Sr2NbWN5 in Cmc21, #36, at 600 K / r²SCAN / lattice thermal conductivity (a): 4.2 W/(m K) / lattice thermal conductivity (b): 1.3 W/(m K) / lattice thermal conductivity (c): 1.5 W/(m K)
ScSe2(001) surface in C2/m, #12, top layer Se, then ScSe / r²SCAN / calculated gap at face: 0.41 eV
CdP4 in P21/c / r²SCAN / highest phonon frequency: 486 cm-1 / mean phonon frequency: 253 cm-1 / Debye temperature of the mean phonon frequency: 485 K / widest phonon gap: 77 cm-1 / zero point energy: 47.0 meV/atom / isochoric specific heat at 298 K: 0.454 J/(g K)
HfNiSi in P63mc, #186 / r²SCAN / calculated band gap: 0.00 eV